Computed values

| Crystal | Symmetry | Case | Method | Result |
|---|---|---|---|---|
| Ba3Rh(CN)3(0001) slab | P63/m, No. 176 | top layer Ba3Rh(CN)3, then Ba3Rh(CN)3, from the bulk band edges | r²SCAN | surface electron affinity χ 1.9 eV |
| ScZrW2MoC5 | Pmn21, No. 31 | - | r²SCAN | density 9.91 g/cm³; energy relative to competing phases 20 meV/atom; cohesive energy Ec 7.37 eV per atom; DOS at EF 0.36 per eV per atom |
| Lu4FeZn3 | P4/mmm, No. 123 | - | GGA-PBEsol | incompressibility 82 GPa |
| Ca2Au6Zn9 | P6/mmm, No. 191 | - | r²SCAN | spectral extent of optical hyperbolicity 0.00 eV; interband ε2 averaged over 800–2500 nm 33 |